Within r2SCAN+rVV10, ordered Ga$_{0.5}$Al$_{0.5}$Sb (I-42d, no. 122) is found to have a phonon contribution to the entropy (T = 50 K) of 10.2 J/(mol K), a phonon contribution to the entropy (T = 100 K) of 26.4 J/(mol K), a phonon contribution to the entropy (T = 200 K) of 52.2 J/(mol K), a phonon contribution to the entropy (T = 298 K) of 70.0 J/(mol K), a phonon contribution to the entropy (T = 600 K) of 103.6 J/(mol K) and a phonon contribution to the entropy (T = 1000 K) of 128.8 J/(mol K).